Calculated properties

* Ti3V3Ge5 in C2/m, (100) surface: PET-MAD, on structures that it relaxed and DFT didn't (remark: on (100), with the saddle 0.34 eV below the gas) H2O dissociation barrier starting from the gas-phase molecule, with energies and relaxed structures from a machine-learned interatomic potential 0.00 eV